Simulation summary

We ran DFT-PBEsol on the U-Mo compound UMo2 (Cmcm) and found that its theoretical VBM–CBM gap is 0.00 eV.
We ran hybrid DFT (HSE06) on Sr2PtO4 (Cmce) and found that its theoretical VBM–CBM gap is 1.57 eV.
We ran OFR2 on B3AlP3As (Amm2) (under 4.5 GPa pressure) and found that its theoretical VBM–CBM gap is 0.00 eV.
We ran GW (G0W0@HSE06) on KY2BiO6 (potassium yttrium bismuth oxide) (R3) (under 8 GPa pressure) and found that its theoretical VBM–CBM gap is 4.26 eV.